{"formula": "ordered Rb0.5K1.5AgBi", "sg": "#6", "xc": "r2SCAN shifted to the HSE06 gap with spin–orbit coupling", "long-wavelength index of refraction": 2.88, "electronic part of the relative permittivity (εel)": 8.32, "real part of the complex refractive index at 589 nm": 3.72, "long-wavelength refractive-index anisotropy": 0.615, "Δn at 589 nm": 1.631, "energy at which direct absorption first reaches 1 per micrometre [eV]": 1.46}
{"formula": "SrRhF5 (strontium rhodium fluoride)", "sg": "#14", "xc": "r2SCAN shifted to the HSE06 gap", "long-wavelength index of refraction": 1.67, "electronic part of the relative permittivity (εel)": 2.77, "real part of the complex refractive index at 589 nm": 1.69, "long-wavelength refractive-index anisotropy": 0.057, "Δn at 589 nm": 0.068, "V-number": 31}
{"formula": "LiCdCoF6", "sg": "C2/c", "xc": "r2SCAN+U shifted to the HSE06 gap", "long-wavelength index of refraction": 1.57, "electronic part of the relative permittivity (εel)": 2.47, "real part of the complex refractive index at 589 nm": 1.59, "long-wavelength refractive-index anisotropy": 0.031, "Δn at 589 nm": 0.036, "V-number": 32}
{"formula": "gammaII-lithium iron silicate", "xc": "r2SCAN+U shifted to the HSE06 gap", "long-wavelength index of refraction": 1.70, "electronic part of the relative permittivity (εel)": 2.88, "real part of the complex refractive index at 589 nm": 1.72, "long-wavelength refractive-index anisotropy": 0.007, "Δn at 589 nm": 0.008, "V-number": 44}